When Nb$_2$Ni$_3$S$_8$ in Pbam, #55 is calculated with DFT (r2SCAN), the hole mass (along c) is 2.6 m_e, the hole mass (along a) is 2.7 m_e and the hole mass (along b) is 2.8 m_e.